Within r2SCAN+rVV10 with HSE06 band edges, a body-centered cubic Nb(110) contact to orthorhombic Sb2S3(100) (remark: this method failed a lab check: a barrier's change between two metals on one substrate) is found to have an electron injection barrier of 0.95 eV and a hole injection barrier of 0.83 eV. Within DFT-HSE06, the (10-10) surface of Nb2Cu3Al [P63/mmc] (12.8 Å film) (remark: doubtful: it includes the strain energy of another functional's geometry) is found to have a γ_surf of 2.02 J/m². LiNOSn [R3m] (on the lattice of LiGeNO) was studied in B1WC, where its calculated E_g^dir equals 2.787 eV. Within DFT-r2SCAN, Mg3Ni2Ti [Fd-3m] is found to have a density of states at the Fermi energy of 0.43 per eV per atom. Within r2SCAN + SOC, hole transport in NP3Sr6 [R-3] (remark: The undoped crystal's own electrons and holes change the coefficient by 10 μV/K or more up to 10¹⁸ per cm³ at 900 K, and the second set's often at heavier doping and lower temperature too. Those values hang on the gap, and on giving electrons and holes the same relaxation time. r2SCAN usually makes a gap too narrow; The holes are so heavy that they may hop rather than move in bands, which the calculation assumes) is found to have a thermoelectric power (TEP) at 900 K with doping of 1e+19 per cubic centimetre of 559 μV/K, a thermoelectric power (TEP) at 900 K with doping of 1e+20 per cubic centimetre of 372 μV/K and a thermoelectric power (TEP) at 900 K with doping of 1e+21 per cubic centimetre of 176 μV/K. Within DFT-r2SCAN, MAX-phase CGeTi2 is found to have a heat of formation of -0.89 eV/atom. PbSe3SnZn [I4mm] was studied in r2SCAN+SOC, where its electronic DOS in a window of about ±0.2 eV centered on the Fermi energy equals 0.085 states/eV per atom. Within r2SCAN+rVV10, C16H13BrFN3O2S [P-1] is found to have a hull distance of 343 meV/atom, a cohesive energy of 4.95 eV/atom and a density of 1.70 g/cm^3. Within rev-vdW-DF2, GaPt2Y3 [P4/mmm] is found to have a calculated band-gap energy of 0.00 eV. Au4Ba3Sb4 [Immm] was studied in r2SCAN+rVV10, where its Ba 5d PDOS at E_F (states/eV/Ba atom) equals 0.22, its Au 5d PDOS at E_F (states/eV/Au atom) equals 0.099, its Sb 5s PDOS at E_F (states/eV/Sb atom) equals 0.035 and its Sb 5p PDOS at E_F (states/eV/Sb atom) equals 0.42. AlMnO5Y [Pbam] was studied in r2SCAN+U, where its heat capacity per unit mass at constant volume and 298 K equals 0.557 J/(g K). Within r2SCAN + SOC, ordered CuGa0.5Al0.5Se2 [I-4] (remark: The undoped crystal's own electrons and holes change the coefficient by 10 μV/K or more up to 10¹⁸ per cm³ at 900 K, and the second set's often at heavier doping and lower temperature too. Those values hang on the gap, and on giving electrons and holes the same relaxation time. r2SCAN usually makes a gap too narrow. HSE06 gives these bands a gap of 1.73 eV) is found to have a Seebeck coefficient S of the undoped material at 600 K of -605 μV/K and a Seebeck coefficient S of the undoped material at 900 K of -406 μV/K. a-Mg60Ni21Al19 (at.%) was studied in DFT-r2SCAN (remark: a learned potential made the glass; not converged), where its thermopower at 300 K equals -6.2 μV/K. Within DFT-r2SCAN, vanadium dioxide fluoride [Cc] is found to have a nearest-neighbour bond length d(V–O) of 1.60 Å and a nearest-neighbour bond length d(V–F) of 1.93 Å. Hf2O12Y4Zr [P1] was studied in DFT-r2SCAN (remark: doubtful), where its harmonic mean of the directional hole effective masses equals 2.020 m0. Br6KRbTc [P-31c] was studied in r2SCAN+rVV10, where its heat of formation equals -1.19 eV/atom. Hg2La [P6/mmm] was studied in the RPA on formation and cohesion (on r2SCAN's orbitals), where its RPA energy of formation ΔE_f equals -0.54 eV/atom. Within r2SCAN + SOC, Pt2HfO6 [P-31m] is found to have a r2SCAN E_g w/ SOC of 1.84 eV. Within DFT-PBEsol, alpha-calcium tetraborate is found to have a lattice parameter a of 7.829 Å, a cell length c of 14.395 Å and a ∠(a, c) of 121.22 degrees. Within DFT-HSE06, a (001)-oriented film of Mg2Pd4Sn3 (about 9 Å thick ({0001} on the underlying hexagonal axes)) is found to have a calculated band-gap energy of 0.00 eV. Cu4PdPt15 [P4/mmm] was studied in DFT-r2SCAN, where its resistivity–mean free path product along the worst axis equals 10.5 ×10⁻¹⁶ Ω m². CsScHf3Zr8N16 [R3m] was studied in DFT-r2SCAN, where its driving force (−ΔE) for reaction with solid copper equals 0.00 eV per Cu atom and its weight gain in the first step of copper uptake equals 0.0 %. Within DFT-HSE06, Ag2Br6KSb [R3] is found to have a calculated smallest valence-to-conduction band separation at the same k-point of 3.29 eV, a calculated band gap in the presence of spin-orbit coupling of 3.10 eV and a calculated spin-orbit-corrected direct band-gap energy of 3.15 eV. Within DFT-r2SCAN, LaCuAg [C2/m] is found to have an elastic tensor component C11 of 94.7 GPa, an elastic tensor component C12 of 57.6 GPa, an elastic tensor component C13 of 43.8 GPa, an elastic tensor component C22 of 93.7 GPa, an elastic tensor component C23 of 73.8 GPa and an elastic tensor component C33 of 83.1 GPa. Re substituting for Hf in AlB2-type HfB2 [P6/mmm] (1 in 8) was studied in DFT-r2SCAN, where its lattice parameter a equals 3.119 Å, its cell length c equals 3.440 Å, its mean distance between the dopant and its 12 nearest neighbours equals 2.477 Å and its change in cell volume per atom equals -1.989 %. La incorporated on the Ca sublattice next to a F self-interstitial in fluorite calcium difluoride was studied in DFT-HSE06 (remark: the host may rearrange around La_Ca–F_i(-1)), where its total spin moment for q = -1 equals 1 Bohr magnetons. cubic Rb2Se(110) on orthorhombic BiInO3(100) was studied in r2SCAN+rVV10, where its ideal work of separation (W_sep) equals 0.81 J/m², its minimum interfacial distance equals 2.67 Å and its interface dipole Δ equals -2.31 eV. Within DFT-r2SCAN, CsLa4AlTiTa4O20 [P-1] is found to have a heat of formation of -3.37 eV/atom. Within DFT-PBEsol, a (10-10) slab of CdPbSe2 [P6_3mc] (3.7 Å film) is found to have a surface ionisation energy of 5.10 eV. PbEr2S4 [Pnma] was studied in DFT-r2SCAN, where its average volume of lead atoms by Bader partitioning equals 24.0 Å3, its average volume of erbium atoms by Bader partitioning equals 14.8 Å3 and its average volume of sulfur atoms by Bader partitioning equals 28.8 Å3. HgRb2Se4Si [I-42m] was studied in HISS, where its lowest Γ-point phonon frequency excluding acoustic modes (imaginary reported as negative) equals 37.92 1/cm. Rh2ZnAl [P4/mmm] was studied in DFT-HSE06, where its lowest Γ-point phonon frequency excluding acoustic modes (imaginary reported as negative) equals 140.6 1/cm.